compound & theory & separation between the metal and substrate slabs [Å] \\
\hline
Pt3Sn(111)/CaF2(111) interface & r²SCAN+rVV10 & 2.55 \\
Ru(0001)/Si-terminated W5Si3(110) interface & r²SCAN+rVV10 & 1.66 \\
Pd(111) on MgO(110) (rock salt structure) & r²SCAN+rVV10 & 2.18 \\
K(110)/NaTaO3(010) interface & r²SCAN+rVV10 & 1.82 \\
Ti(0001)/ZrO2-terminated BaZrO3(001) interface & r²SCAN+rVV10 & 1.38 \\
La(111)/β-gallia-structured Al2O3(100) interface & r²SCAN+rVV10 & 2.60 \\
Ni(001)/NaF(001) interface & r²SCAN+rVV10 & 2.32 \\
Co(0001)/LaOCl(001) interface & r²SCAN+rVV10 & 2.31 \\
Sn(100)/Ti-terminated CaTiO3(010) interface & r²SCAN+rVV10 & 2.43 \\
Au(111)/YTaO4(−111) interface & r²SCAN+rVV10 & 2.32 \\
Cu(001)/Y2SiO5(−111) interface & r²SCAN+rVV10 & 1.99 \\
V(110)/Sr-terminated SrHfO3(101) interface & r²SCAN+rVV10 & 2.35 \\
TiAl(101)/Sr2TiO4(001) interface & r²SCAN+rVV10 & 2.36 \\